spinel iron orthogermanate | Boltzmann equation in r2SCAN+U | share of the lattice thermal conductivity that is tunnelling between modes at 300 K by the Boltzmann equation in r2SCAN+U: 4.44 % | mean width of the phonons, as a share of their frequency, at 300 K by the Boltzmann equation in r2SCAN+U: 1.71 %